DFT results

We ran a learned potential, quasi-harmonic to first order, on a structure that the potential relaxed and DFT didn't on YSn (space group P63/mmc) and found that its average linear thermal expansion coefficient at 300 K (machine-learning potential) is 10.9 ×10⁻⁶ K⁻¹, its MLIP-predicted mode-averaged Gruneisen parameter at T = 300 K is 1.55, its thermal pressure coefficient at 300 K from a machine-learning potential is 2.10 MPa/K, its axial thermal expansivity along a at T = 300 K using a machine-learned force field is 6.9 ×10⁻⁶ K⁻¹, its b-axis CTE at 300 K (ML potential) is 6.9 ×10⁻⁶ K⁻¹ and its linear thermal expansion coefficient α$_{c}$ at 300 K calculated with a machine learning interatomic potential is 19.0 ×10⁻⁶ K⁻¹. We ran a learned potential, quasi-harmonic to first order, on a structure that the potential relaxed and DFT didn't on MgGe$_{2}$F$_{6}$ (space group P2$_{1}$/c) and found that its average linear thermal expansion coefficient at 300 K (machine-learning potential) is 28.4 ×10⁻⁶ K⁻¹, its MLIP-predicted mode-averaged Gruneisen parameter at T = 300 K is 0.56 and its thermal pressure coefficient at 300 K from a machine-learning potential is 1.07 MPa/K. When Ni2Si5P7 (space group Imm2) is calculated with a learned potential, quasi-harmonic to first order, on a structure that the potential relaxed and DFT didn't, the average linear thermal expansion coefficient at 300 K (machine-learning potential) is 3.7 ×10⁻⁶ K⁻¹, the mean α$_{L}$ (ML potential, 300–1000 K) is 4.9 ×10⁻⁶ K⁻¹, the MLIP-predicted mode-averaged Gruneisen parameter at T = 300 K is 0.64, the thermal pressure coefficient at 300 K from a machine-learning potential is 1.26 MPa/K, the axial thermal expansivity along a at T = 300 K using a machine-learned force field is 1.7 ×10⁻⁶ K⁻¹ and the b-axis CTE at 300 K (ML potential) is 4.1 ×10⁻⁶ K⁻¹. We ran a learned potential, quasi-harmonic to first order, on a structure that the potential relaxed and DFT didn't on Na$_{2}$Sr$_{2}$SnO$_{5}$ (space group C2) and found that its average linear thermal expansion coefficient at 300 K (machine-learning potential) is 11.8 ×10⁻⁶ K⁻¹, its mean α$_{L}$ (ML potential, 300–1000 K) is 13.1 ×10⁻⁶ K⁻¹, its MLIP-predicted mode-averaged Gruneisen parameter at T = 300 K is 1.12 and its thermal pressure coefficient at 300 K from a machine-learning potential is 2.66 MPa/K. When Li$_{2}$BaHgSb$_{2}$ (space group P3m1) is calculated with PET-OMAD, quasi-harmonic to first order, on a structure that the potential relaxed and DFT didn't, the average linear thermal expansion coefficient at 300 K (machine-learning potential) is 26.3 ×10⁻⁶ K⁻¹, the MLIP-predicted mode-averaged Gruneisen parameter at T = 300 K is 1.76, the thermal pressure coefficient at 300 K from a machine-learning potential is 2.65 MPa/K, the axial thermal expansivity along a at T = 300 K using a machine-learned force field is 28.3 ×10⁻⁶ K⁻¹, the b-axis CTE at 300 K (ML potential) is 28.3 ×10⁻⁶ K⁻¹ and the linear thermal expansion coefficient α$_{c}$ at 300 K calculated with a machine learning interatomic potential is 22.2 ×10⁻⁶ K⁻¹. We ran a learned potential, quasi-harmonic to first order, on a structure that the potential relaxed and DFT didn't on NiAlSi$_{2}$P$_{4}$ (space group I$\bar{4}$2m) and found that its average linear thermal expansion coefficient at 300 K (machine-learning potential) is 3.7 ×10⁻⁶ K⁻¹, its mean α$_{L}$ (ML potential, 300–1000 K) is 4.8 ×10⁻⁶ K⁻¹, its MLIP-predicted mode-averaged Gruneisen parameter at T = 300 K is 0.60, its thermal pressure coefficient at 300 K from a machine-learning potential is 1.15 MPa/K, its axial thermal expansivity along a at T = 300 K using a machine-learned force field is 4.1 ×10⁻⁶ K⁻¹ and its b-axis CTE at 300 K (ML potential) is 4.1 ×10⁻⁶ K⁻¹. We ran a learned potential, quasi-harmonic to first order, on a structure that the potential relaxed and DFT didn't on CaAgSb (space group Pnma) and found that its average linear thermal expansion coefficient at 300 K (machine-learning potential) is 17.5 ×10⁻⁶ K⁻¹, its MLIP-predicted mode-averaged Gruneisen parameter at T = 300 K is 1.88, its thermal pressure coefficient at 300 K from a machine-learning potential is 3.09 MPa/K, its axial thermal expansivity along a at T = 300 K using a machine-learned force field is 21.8 ×10⁻⁶ K⁻¹, its b-axis CTE at 300 K (ML potential) is 25.3 ×10⁻⁶ K⁻¹ and its linear thermal expansion coefficient α$_{c}$ at 300 K calculated with a machine learning interatomic potential is 5.6 ×10⁻⁶ K⁻¹.